First-principles data

Crystal; Space group; Method; Remark; Result
BaIr2Ga2; I4/mmm; PBE; -; "unit cell volume 209.0 Å³; number of formula units Z 2; volume per atom 20.90 Å³"
Hf3SbN; Cmcm; r²SCAN+rVV10; -; "unit cell volume 346.0 Å³; number of atoms in the cell 20"
Na3BiSe3; P213; r2SCAN; -; "cell volume V 722.7 Å³; number of atoms in the cell 28"
BeMoO4; P3121; r2SCAN; -; unit cell volume (Z = 3) 256.9 Å³
iron ditelluride (FeTe2); Pa-3; r²SCAN+rVV10; -; "cell volume V 283.7 Å³; number of formula units Z 4"
Zr4CdGa; I422; PET-OMAD-S (machine-learned potential); -; "volume of the conventional unit cell 249.0 Å³; number of formula units Z 2"
Cs2ZrCl6; Fm-3m; LAK; -; "unit cell volume 1124 Å³; number of formula units Z 4"
Ti2Pt2SSe7; P3m1; GFN1-xTB (tight binding); doubtful: it relaxed to a cell whose proportions differ from the given one's by over 8%; unit cell volume (12 atoms) 223.6 Å³
NbMo3V8; P-4m2; PBEsol; -; "cell volume V 169.0 Å³; number of formula units Z 1; volume per atom 14.08 Å³"
MoAu4; C2/m; EAM (force field); -; "unit cell volume 171.7 Å³; number of atoms in the cell 10"
Zn3HgS3Se; Amm2; MACE-MPA-0 (machine-learned potential); -; "volume of the unit cell (16 atoms) 363.7 Å³; volume per atom 22.73 Å³"
Mg6Cd2S7Cl2; Immm; r²SCAN+rVV10; -; "unit cell volume 647.4 Å³; number of formula units Z 2"
C7H5AtO2; P21; PET-MAD-S 1.6+D3(BJ) (machine-learned potential); -; "unit cell volume 359.5 Å³; number of formula units Z 2; volume per atom 11.98 Å³"
silver indium sulfide (AgInS2); P3m1; r²SCAN+rVV10; -; "volume of the conventional unit cell 97.76 Å³; number of atoms in the cell 4"
TeSeO; P-1; r²SCAN+rVV10; -; volume of the conventional unit cell (72 atoms) 1632 Å³
RhSn; P213; PET-OMat-S (machine-learned potential); -; "unit cell volume 140.9 Å³; number of formula units Z 4"
ThRh3; Pm-3m; LDA; -; "unit cell volume (Z = 1) 65.92 Å³; volume per atom 16.48 Å³"
IrCuGe2; Pnnm; PBEsol; -; unit cell volume (8 atoms) 124.7 Å³
InAl2P2As; P3m1; TPSS; -; "unit cell volume 139.7 Å³; number of formula units Z 1"
Na2BaHgSb2; P3m1; r2SCAN; -; "cell volume 180.3 Å³; number of atoms in the cell 6"
La2Pd2Sn; P4/mbm; r2SCAN; -; unit cell volume (Z = 2) 247.8 Å³
Lu2ZrO5; Cmcm; r²SCAN0; -; unit cell volume (Z = 4) 474.9 Å³
Al2S2IBr; Cm; PET-OMat-S+D3(BJ) (machine-learned potential); -; unit cell volume (12 atoms) 330.9 Å³
cobalt sulfarsenide (CoAsS); Pmn21; TM; -; "unit-cell volume 86.57 Å³; number of atoms in the cell 6; volume per atom 14.43 Å³"
LiCaN2; P63/mmc; PBE; -; "unit cell volume 92.72 Å³; number of atoms in the cell 8; volume per atom 11.59 Å³"
CaPbFeGaO5; P212121; r²SCAN+U; -; unit cell volume (36 atoms) 474.1 Å³
CaCl2-type calcium bromide; Pnnm; PET-OMAD-S (machine-learned potential); -; "cell volume V (6 atoms) 191.6 Å³; volume per atom 31.94 Å³"
SrCd2Sb2; P-3m1; PBEsol; -; "cell volume 148.7 Å³; number of formula units Z 1"
InGaSe2; R3m; r²SCAN+D3(BJ); -; "volume of the unit cell (hexagonal axes) 324.0 Å³; number of atoms in the cell 12; volume per atom 27.00 Å³"
Hf8Si; I4/mmm; r2SCAN; -; "unit-cell volume 376.2 Å³; number of formula units Z 2"
Sr2Pd5In4; Fmmm; r2SCAN; -; "volume of the unit cell (44 atoms) 1001 Å³; volume per atom 22.76 Å³"
Cr5IrTa6O24; P2/m; r²SCAN+U; -; "volume of the conventional unit cell 393.5 Å³; number of formula units Z 1"